Computed values

Crystal & Symmetry & Theory & Result \\
\hline
rhombohedral UBrClF & R3m & r2SCAN+rVV10 shifted to the HSE06 gap & calculated blueshift of the absorption onset from the bandgap 0.09 eV; optical absorption edge at 10 μm⁻¹ (direct transitions only) 3.01 eV; α$_{direct}$ at λ = 589 nm 0.00 per μm; maximum theoretical PV efficiency for a 0.5-micrometer-thick absorber (direct absorption only) 6.3 % \\
rhombohedral KYTe$_{2}$ & R-3m & r2SCAN+rVV10 shifted to the HSE06 gap & calculated blueshift of the absorption onset from the bandgap 1.05 eV; optical absorption edge at 10 μm⁻¹ (direct transitions only) 3.08 eV; α$_{direct}$ at λ = 589 nm 0.00 per μm; maximum theoretical PV efficiency for a 0.5-micrometer-thick absorber (direct absorption only) 2.5 % \\
C19H15NO3S & P-1 & r2SCAN+rVV10 shifted to the HSE06 gap & calculated blueshift of the absorption onset from the bandgap 0.07 eV; optical absorption edge at 10 μm⁻¹ (direct transitions only) 2.67 eV; α$_{direct}$ at λ = 589 nm 0.00 per μm; maximum theoretical PV efficiency for a 0.5-micrometer-thick absorber (direct absorption only) 11.5 % \\
Cs4Sn2Te7 & C2/c & r2SCAN+rVV10 shifted to the HSE06 gap & calculated blueshift of the absorption onset from the bandgap 0.03 eV; optical absorption edge at 10 μm⁻¹ (direct transitions only) 2.24 eV; α$_{direct}$ at λ = 589 nm 3.7 per μm; maximum theoretical PV efficiency for a 0.5-micrometer-thick absorber (direct absorption only) 22.8 % \\
Cs4RbNaBi2 & P-6m2 & r2SCAN+rVV10 shifted to the HSE06 gap & calculated blueshift of the absorption onset from the bandgap 0.55 eV; optical absorption edge at 10 μm⁻¹ (direct transitions only) 1.39 eV; α$_{direct}$ at λ = 589 nm 32 per μm; maximum theoretical PV efficiency for a 0.5-micrometer-thick absorber (direct absorption only) 2.7 % \\
Ca2ZnAsP & P21/m & r2SCAN shifted to the HSE06 gap & calculated blueshift of the absorption onset from the bandgap 0.92 eV; optical absorption edge at 10 μm⁻¹ (direct transitions only) 2.33 eV; α$_{direct}$ at λ = 589 nm 1.3 per μm; maximum theoretical PV efficiency for a 0.5-micrometer-thick absorber (direct absorption only) 15.1 % \\
thortveitite-type Mn$_{2}$V$_{2}$O$_{7}$ & - & r2SCAN+U shifted to the HSE06 gap & calculated blueshift of the absorption onset from the bandgap 0.07 eV; optical absorption edge at 10 μm⁻¹ (direct transitions only) 2.32 eV; α$_{direct}$ at λ = 589 nm 0.00 per μm; maximum theoretical PV efficiency for a 0.5-micrometer-thick absorber (direct absorption only) 17.2 % \\
UBr2Cl & Cmcm & r2SCAN+rVV10 shifted to the HSE06 gap & calculated blueshift of the absorption onset from the bandgap 0.04 eV; optical absorption edge at 10 μm⁻¹ (direct transitions only) 2.14 eV; maximum theoretical PV efficiency for a 0.5-micrometer-thick absorber (direct absorption only) 25.1 % \\